InAsO4 (indium orthoarsenate) (Pnma), absolute temperature 600 K by r2SCAN meta-GGA => phonon frequency below which 50% of the heat is carried 51 cm⁻¹, phonon frequency below which 90% of the heat is carried 165 cm⁻¹
titanite-type CaGe2O5 (C2/c), absolute temperature 300 K by r2SCAN meta-GGA => phonon frequency below which 50% of the heat is carried 75 cm⁻¹, phonon frequency below which 90% of the heat is carried 236 cm⁻¹
ilmenite-type manganese metagermanate (R-3), absolute temperature 600 K by r²SCAN+U => phonon frequency below which 50% of the heat is carried 78 cm⁻¹, phonon frequency below which 90% of the heat is carried 224 cm⁻¹
FrLiPo (P4/nmm), absolute temperature 300 K by r²SCAN+rVV10 => phonon frequency below which 50% of the heat is carried 24 cm⁻¹, phonon frequency below which 90% of the heat is carried 55 cm⁻¹
half-Heusler ScRhTe, absolute temperature 300 K by r2SCAN meta-GGA => phonon frequency below which 50% of the heat is carried 70 cm⁻¹, phonon frequency below which 90% of the heat is carried 123 cm⁻¹
δ-Ho2Si2O7 (Pnma), absolute temperature 600 K by r2SCAN meta-GGA => phonon frequency below which 50% of the heat is carried 52 cm⁻¹, phonon frequency below which 90% of the heat is carried 139 cm⁻¹
Sr2CaTe3 (P-3m1), absolute temperature 600 K by r²SCAN+rVV10 => phonon frequency below which 50% of the heat is carried 55 cm⁻¹, phonon frequency below which 90% of the heat is carried 92 cm⁻¹
SrYO(BO3) (Pnma), absolute temperature 600 K by r2SCAN meta-GGA => phonon frequency below which 50% of the heat is carried 65 cm⁻¹, phonon frequency below which 90% of the heat is carried 259 cm⁻¹
VW4Se10 (R3m), absolute temperature 300 K by r²SCAN+rVV10 => phonon frequency below which 50% of the heat is carried 74 cm⁻¹, phonon frequency below which 90% of the heat is carried 107 cm⁻¹
Na4SiO4 (P-1), at 300 K by r2SCAN meta-GGA => phonon frequency below which 50% of the heat is carried 71 cm⁻¹, phonon frequency below which 90% of the heat is carried 207 cm⁻¹
LiNbO3-type zinc tin trioxide (R3c), absolute temperature 600 K by r2SCAN meta-GGA => phonon frequency below which 50% of the heat is carried 65 cm⁻¹, phonon frequency below which 90% of the heat is carried 226 cm⁻¹
VMo3Se8 (P-6m2), at 600 K by r²SCAN+rVV10 => phonon frequency below which 50% of the heat is carried 67 cm⁻¹, phonon frequency below which 90% of the heat is carried 126 cm⁻¹
BiRuO4 (Pc), absolute temperature 300 K by r2SCAN meta-GGA => phonon frequency below which 50% of the heat is carried 49 cm⁻¹, phonon frequency below which 90% of the heat is carried 256 cm⁻¹
La4Si2O7S3 (I4_1/amd), absolute temperature 600 K by r2SCAN meta-GGA => phonon frequency below which 50% of the heat is carried 46 cm⁻¹, phonon frequency below which 90% of the heat is carried 198 cm⁻¹
YCu2O4 (C2/c), absolute temperature 600 K by r2SCAN meta-GGA => phonon frequency below which 50% of the heat is carried 77 cm⁻¹, phonon frequency below which 90% of the heat is carried 181 cm⁻¹
ZrTe5 (Cmcm), at 600 K by r²SCAN+rVV10 => phonon frequency below which 50% of the heat is carried 35 cm⁻¹, phonon frequency below which 90% of the heat is carried 96 cm⁻¹
Y4GeO8 (Pnma), absolute temperature 600 K by r2SCAN meta-GGA => phonon frequency below which 50% of the heat is carried 81 cm⁻¹, phonon frequency below which 90% of the heat is carried 266 cm⁻¹
CuMg2GaSe4 (I-42m), absolute temperature 300 K by r2SCAN meta-GGA => phonon frequency below which 50% of the heat is carried 36 cm⁻¹, phonon frequency below which 90% of the heat is carried 90 cm⁻¹
nickelaustinite (CaNi(AsO4)(OH)), absolute temperature 300 K by r²SCAN+U => phonon frequency below which 50% of the heat is carried 67 cm⁻¹, phonon frequency below which 90% of the heat is carried 129 cm⁻¹
Y2ScSbO7 (Imma), absolute temperature 300 K by r2SCAN meta-GGA => phonon frequency below which 50% of the heat is carried 58 cm⁻¹, phonon frequency below which 90% of the heat is carried 353 cm⁻¹
La(H2PO2)3 (lanthanum phosphinate) (P-1), absolute temperature 300 K by r2SCAN meta-GGA => phonon frequency below which 50% of the heat is carried 37 cm⁻¹
Rb2B12H12 (rubidium closo-dodecaborate) (Fm-3), absolute temperature 300 K by r2SCAN meta-GGA => phonon frequency below which 50% of the heat is carried 37 cm⁻¹, phonon frequency below which 90% of the heat is carried 71 cm⁻¹
Sr2CaBiN (P4/mmm), at 600 K by r²SCAN+rVV10 => phonon frequency below which 50% of the heat is carried 75 cm⁻¹, phonon frequency below which 90% of the heat is carried 307 cm⁻¹
GaTaO4 (gallium orthotantalate) (C2/m), absolute temperature 600 K by r2SCAN meta-GGA => phonon frequency below which 50% of the heat is carried 58 cm⁻¹, phonon frequency below which 90% of the heat is carried 265 cm⁻¹